According to DFT (r2SCAN), Fe4Pd4B (space group No. 139) has a net magnetic moment of 12.84 μB per formula unit.

According to r2SCAN+rVV10, Zn2OS (space group No. 160) has a total magnetic moment of 0.00 μB/formula unit.

According to r2SCAN+U, Fe(VO)2(PO4)2 (space group No. 14) has a magnetic moment of 0.00 μB/formula unit.

According to r2SCAN+rVV10, CuV2S4 (space group P3m1) has a magnetic moment of 0.00 μB per formula unit.

At the DFT (r2SCAN) level, TaW3 (space group No. 71) shows a total spin moment of 0.00 μB/formula unit.

At the DFT-LDA level, Mn2FeCoC4 (space group No. 82) (remark: another spin order may be lower) shows a net magnetisation per formula unit of 0.95 Bohr magnetons.

According to DFT (r2SCAN), Ag5Sn (space group No. 155) has a total magnetic moment of 0.00 μB per formula unit.

At the r2SCAN+rVV10 level, Hg9Zn11Se16S4 (space group No. 82) shows a net moment per formula unit of 0.00 μB.

According to r2SCAN+U+rVV10, MnBr2 (space group No. 60) has a magnetic moment of 0.00 μB/formula unit.

According to DFT (PBEsol), La3Au4Ge4 (space group No. 59) has a total spin moment of 0.00 μB/formula unit.

At the DFT (r2SCAN) level, KVI3 (space group No. 194) (remark: not the ground state) shows a net magnetisation per formula unit of 3.0 Bohr magnetons.

At the DFT (r2SCAN) level, Cs10Zr5AsF27 (space group No. 8) shows a magnetic moment of 0.00 μB per formula unit.